{"compound": "tetragonal Fe7Co4Ni3", "space_group": "#123", "method": "GGA-PBEsol", "cell volume (14 atoms) [Å³]": 154.0}
{"compound": "monoclinic SrV3NSe4", "space_group": "#6", "method": "r²SCAN", "volume of the unit cell (36 atoms) [Å³]": 751.0}
{"compound": "tetragonal NbAl", "space_group": "#123", "method": "r²SCAN", "unit cell volume [Å³]": 33.40, "number of atoms in the cell": 2}
{"compound": "rhombohedral LiBiTe2", "space_group": "#166", "method": "LDA", "volume of the unit cell (hexagonal axes, 12 atoms) [Å³]": 335.4, "volume per atom [Å³]": 27.95}